Al12Fe7(10-1) surface [P-1], top layer Al, then Al, FeAl2, Al, Fe5Al2, Al, FeAl2, Al, Al, Al and FeAl3 by DFT (r2SCAN) → work function φ 4.10 eV
Y4ScRh5 [P4/mmm], (001) surface, ending in half a plane of Rh over Y, Rh, Y, Rh and Sc by DFT (r2SCAN) → work function φ 3.70 eV
AlY, (001) surface slab, around 11 Å in thickness by hybrid DFT (HSE06) → work function φ 3.45 eV
NiPt5(001) surface [P4/mmm], top layer Pt, then Ni by DFT (r2SCAN) → work function φ 5.51 eV
LaOs(20-21) surface [P6_3/mmc] by DFT (LDA) → work function φ 3.06 eV
Sc6SiTe5(010) surface [C2/m], slab thickness = 6.1 Å by DFT-PBEsol → work function φ 3.45 eV
Al2Pd8Sb(100) surface [C2/m], slab thickness = 19.8 Å by DFT (r2SCAN) → work function φ 4.55 eV
MoRu6(001) surface [C2/m], slab thickness = 11.9 Å by DFT-PBEsol → work function φ 4.39 eV
ErTlZn(20-23) surface [P6_3/mmc], top layer Zn, then Tl by DFT (r2SCAN) → work function φ 3.90 eV
SnYZn(0001) surface [P6_3/mmc], top layer Zn, then Sn by DFT (r2SCAN) → work function φ 4.77 eV
N2OZr8(001) surface [C2/m], top layer Zr4N, then Zr4N by DFT (r2SCAN) → work function φ 4.02 eV
Co3Ti, (0001) surface slab, about 8 Å thick, with manganese in place of the outermost titanium by DFT-PBEsol → work function φ 5.02 eV
C2O2Ti3(0001) surface [R-3m] by DFT (r2SCAN) → work function φ 5.89 eV
HfIrMgRh(100) surface [F-43m], top layer half a plane of MgHf, then RhIr by DFT (r2SCAN) → work function φ 3.40 eV
La3Cu2 [C2/m], (001) surface by DFT (r2SCAN) → work function φ 2.88 eV
AuMg5Pt4(100) surface [P4/mmm], top layer Pt4Au, then 5 Mg by DFT (r2SCAN) → work function φ 4.70 eV